Calculated properties

Ag2InAsS4 in P1 / r2SCAN shifted to the HSE06 gap / calculated blueshift of the absorption onset from the bandgap: 0.12 eV / photon energy hν at the 10 per micron onset of direct absorption: 2.49 eV / direct optical absorption coefficient α at λ = 589 nm: 5.2 per μm / photovoltaic efficiency limit of a 0.5 μm film from direct optical transitions: 27.0 %
Ho$_{2}$HfS$_{5}$ in Pnma / r2SCAN shifted to the HSE06 gap (remark: 4f levels left out) / calculated blueshift of the absorption onset from the bandgap: 0.51 eV / photon energy hν at the 10 per micron onset of direct absorption: 3.27 eV / direct optical absorption coefficient α at λ = 589 nm: 0.12 per μm / photovoltaic efficiency limit of a 0.5 μm film from direct optical transitions: 11.0 %
RbInPo$_{2}$ in I4/mcm / r2SCAN+rVV10 shifted to the HSE06 gap / calculated blueshift of the absorption onset from the bandgap: 0.64 eV / photon energy hν at the 10 per micron onset of direct absorption: 2.30 eV / direct optical absorption coefficient α at λ = 589 nm: 3.4 per μm / photovoltaic efficiency limit of a 0.5 μm film from direct optical transitions: 14.3 %
HgRu(SO$_{4}$)$_{2}$ in P-1 / r2SCAN shifted to the HSE06 gap / calculated blueshift of the absorption onset from the bandgap: 0.17 eV / photon energy hν at the 10 per micron onset of direct absorption: 1.51 eV / direct optical absorption coefficient α at λ = 589 nm: 24 per μm / photovoltaic efficiency limit of a 0.5 μm film from direct optical transitions: 26.7 %
PbY2I2 in P-3m1 / r2SCAN+rVV10 shifted to the HSE06 gap / calculated blueshift of the absorption onset from the bandgap: 0.60 eV / photon energy hν at the 10 per micron onset of direct absorption: 1.00 eV / direct optical absorption coefficient α at λ = 589 nm: 18 per μm / photovoltaic efficiency limit of a 0.5 μm film from direct optical transitions: 4.3 %
Fr2NiP2 in Cmcm / r2SCAN+rVV10 shifted to the HSE06 gap / calculated blueshift of the absorption onset from the bandgap: 0.45 eV / photon energy hν at the 10 per micron onset of direct absorption: 2.31 eV / direct optical absorption coefficient α at λ = 589 nm: 1.7 per μm / photovoltaic efficiency limit of a 0.5 μm film from direct optical transitions: 16.5 %
BaMgBiF in P4/nmm / r2SCAN+rVV10 shifted to the HSE06 gap / calculated blueshift of the absorption onset from the bandgap: 0.76 eV / photon energy hν at the 10 per micron onset of direct absorption: 2.81 eV / direct optical absorption coefficient α at λ = 589 nm: 0.057 per μm / photovoltaic efficiency limit of a 0.5 μm film from direct optical transitions: 11.0 %
Co$_{2}$CrO$_{5}$ in C2/c / r2SCAN+U shifted to the HSE06 gap / calculated blueshift of the absorption onset from the bandgap: 0.00 eV / photon energy hν at the 10 per micron onset of direct absorption: 1.57 eV / photovoltaic efficiency limit of a 0.5 μm film from direct optical transitions: 31.7 %
BaGaAs in Cm / r2SCAN+rVV10 shifted to the HSE06 gap / calculated blueshift of the absorption onset from the bandgap: 0.59 eV / photon energy hν at the 10 per micron onset of direct absorption: 1.44 eV / photovoltaic efficiency limit of a 0.5 μm film from direct optical transitions: 11.0 %
Ca₂Ag₃USe₆ in C2/m / r2SCAN+rVV10 shifted to the HSE06 gap / calculated blueshift of the absorption onset from the bandgap: 0.11 eV / photon energy hν at the 10 per micron onset of direct absorption: 1.86 eV / direct optical absorption coefficient α at λ = 589 nm: 13 per μm / photovoltaic efficiency limit of a 0.5 μm film from direct optical transitions: 27.6 %
RuBr4 in P2/m / r2SCAN+rVV10 shifted to the HSE06 gap / calculated blueshift of the absorption onset from the bandgap: 0.04 eV / photon energy hν at the 10 per micron onset of direct absorption: 1.67 eV / direct optical absorption coefficient α at λ = 589 nm: 40 per μm / photovoltaic efficiency limit of a 0.5 μm film from direct optical transitions: 30.2 %
GeVMoO$_{6}$ in Pc / r2SCAN+U shifted to the HSE06 gap / calculated blueshift of the absorption onset from the bandgap: 0.34 eV / photon energy hν at the 10 per micron onset of direct absorption: 1.53 eV / photovoltaic efficiency limit of a 0.5 μm film from direct optical transitions: 22.6 %